Computed values

## NiScF5 in C2/c
r2SCAN+U results
mean spins with what they induce (Ni): 2 μB

## Sc2Pt4InAl in P-3m1
r²SCAN results
states at Fermi level with spin-orbit coupling: 0.54 per eV per atom

## Na2CdZn3AlGaO8 in P1
DD-r2SCANH results
calculated smallest direct gap: 4.591 eV

## ZnMgP$_2$S$_6$ in P$\bar{3}$1c
HSE06+D3 results
volume: 19.2 Å³/atom

## Ti$_3$SiC$_2$(0001)/4H-SiC(0001) contact with B replacing Si at the interface, 3.05×10¹⁴ atoms/cm²
HSE results
remark: the cell has a built-in field; a lone dopant may differ; an idealized interface; the same calculation in r2SCAN failed its lab check on Si and Ge
electron barrier: 1.09 eV
hole barrier: 2.04 eV

## PdIrHf$_2$Si$_2$ in Pmn2$_1$
PET-OMat-S (machine-learned potential) results
energy relative to the P21/c order: 6.087 meV/atom

## PbTe$_3$ in P4/mmm
LDA results
lowest optical phonon at the zone centre (negative if imaginary): 34.67 cm⁻¹

## HfGeAs2 in Pmmn
r2SCAN+rVV10 results
formation energy: -0.55 eV/atom

## Ba3IrPt in R-3m
r2SCAN+rVV10 results
calculated band gap: 0.00 eV

## Cd2TeSe in P-4m2, interstitial Na
r2SCAN+rVV10 results
binding energy of one added Na atom: 0.31 eV
voltage for one added Na atom: 0.31 V
volume that one added Na atom takes up: 20.4 Å³
change of the cell's net moment with one Na atom added: 0.00 μB

## PbPtCd$_2$Sr in I4mm, keeping the SrMg$_2$PtPb lattice
HSE results
lowest optical phonon at the zone centre (negative if imaginary): 40.06 cm⁻¹

## PtNb2S4Se2 in C2/m
SOGGA results
density of states within about 0.2 eV of the Fermi level: 0.188 states/eV per atom

## SnPbCa$_2$O$_6$ in P2$_1$/c
optB86b-vdW results
remark: doubtful: it includes the strain energy of another functional's geometry
formation energy: -2.27 eV/atom

## SnTi$_3$O$_8$ in Immm, Ti 2p, reference: titanium, in space group 194
r²SCAN results
binding energy from the valence band top: 455.92 eV
binding energy shift: 2.12 eV
initial state part of the shift: 0.43 eV
screening part of the shift: 1.69 eV

## chalcopyrite GaCuTe$_2$, gallium self-interstitial, at the defect's most favorable μ limit
r2SCAN+rVV10 with HSE06 band edges results
formation energy with Fermi level at valence band top (charge +1): 1.45 eV
formation energy with Fermi level at valence band top (charge 0): 2.68 eV
formation energy with Fermi level at valence band top (charge -1): 4.06 eV
formation energy with Fermi level at valence band top (charge -2): 5.75 eV
formation energy with Fermi level at valence band top (charge -3): 7.48 eV

## CaAsN in P2$_1$/m
GGA-PBEsol results
remark: without LO-TO splitting
highest zone-center phonon: 740 cm-1